Computed values

Ba2InGeTe5 (Cmc21) was studied in r2SCAN+rVV10, where its E_hull equals 75 meV/atom, its cohesive energy of the solid equals 3.68 eV/atom, its DOS at EF equals 0.36 per eV per atom, its bare Sommerfeld coefficient equals 7.56 mJ/(mol K²), its calculated density equals 5.78 g/cc and its formation energy with SOC equals -1.046 eV/atom.
Within DFT-r2SCAN, BaZnSn (P63/mmc) is found to have an E_hull of 0.0 meV/atom, a cohesive energy of the solid of 2.89 eV/atom, a DOS at EF of 0.16 per eV per atom, a bare Sommerfeld coefficient of 1.14 mJ/(mol K²), a calculated density of 5.61 g/cc and a formation energy with SOC of -0.637 eV/atom.
Within DFT-r2SCAN, NbRuAs (Pnma) is found to have an E_hull of 45 meV/atom, a cohesive energy of the solid of 5.76 eV/atom, a DOS at EF of 0.24 per eV per atom, a bare Sommerfeld coefficient of 1.71 mJ/(mol K²) and a calculated density of 9.72 g/cc.
Within DFT-r2SCAN, HfZr2Ni3PdAs4 (Pm) is found to have an E_hull of 38 meV/atom, a cohesive energy of the solid of 5.14 eV/atom, a DOS at EF of 0.14 per eV per atom, a bare Sommerfeld coefficient of 3.5 mJ/(mol K²), a calculated density of 8.54 g/cc and a formation energy with SOC of -0.844 eV/atom.
Within PBEsol+DMFT, VW2 (I4/mmm) (+3% shear strain between [001] and [110]) is found to have an electronic specific heat coefficient Cel/T of 3.429 mJ/(mol K²).
Sc2AgSn (P4/mmm) was studied in DFT-r2SCAN, where its E_hull equals 86 meV/atom, its cohesive energy of the solid equals 4.04 eV/atom, its DOS at EF equals 0.67 per eV per atom, its bare Sommerfeld coefficient equals 6.28 mJ/(mol K²), its calculated density equals 6.18 g/cc and its formation energy with SOC equals -0.492 eV/atom.
Within DFT-PBEsol, Ti6In2CN (Fm-3m) is found to have a directionally averaged linear coefficient of thermal expansion (CTE) at 300 K of 7.398 10⁻⁶/K, a mode-averaged Grüneisen parameter at T = 300 K of 1.474, a molar heat capacity at constant pressure and 300 K of 218.0 J/(mol K) and an entropy at 298.15 K of 249.9 J/(mol K).
Within PBEsol+DMFT, Mn2FeCoC4 (C2) is found to have an electronic specific heat coefficient Cel/T of 36.360 mJ/(mol K²).
Within PBEsol+DMFT, the (010) surface of ScNiP (Pnma) (3.7 Å film) is found to have an electronic specific heat coefficient Cel/T of 5.865 mJ/(mol K²).
NbW2MoSi8 (Cmmm) was studied in PBEsol+DMFT, where its electronic specific heat coefficient Cel/T equals 7.31 mJ/(mol K²).
NbPdPtAl (P4mm) was studied in DFT-r2SCAN, where its E_hull equals 65 meV/atom, its cohesive energy of the solid equals 5.70 eV/atom, its DOS at EF equals 0.56 per eV per atom, its bare Sommerfeld coefficient equals 5.28 mJ/(mol K²), its calculated density equals 11.55 g/cc and its formation energy with SOC equals -0.742 eV/atom.
Ta3WMo8 (P1) was studied in DFT-r2SCAN, where its E_hull equals 31 meV/atom, its cohesive energy of the solid equals 6.52 eV/atom, its DOS at EF equals 0.43 per eV per atom, its bare Sommerfeld coefficient equals 12.1 mJ/(mol K²), its calculated density equals 12.79 g/cc and its formation energy with SOC equals -0.111 eV/atom.